Simulation summary

When Br substituting for Se in Sn2P2Se6 (tin hexaselenohypodiphosphate) in P21/c (4e (0.1, 0.19, 0.94)) is calculated with r2SCAN+rVV10 with HSE06 band edges, the zero phonon line (electron capture at charge 0) is 1.06 eV, the relaxation energy (electron capture at charge 0) is 0.94 eV, the mean phonon energy (electron capture at charge 0) is 15 meV, the lower bound on the Huang Rhys factor (electron capture at charge 0) is 64.7 and the classical barrier to nonradiative capture (electron capture at charge 0) is 0.00 eV.
When Hf2InP in R-3m is calculated with DFT (r2SCAN), the states at the Fermi level is 0.31 per eV per atom.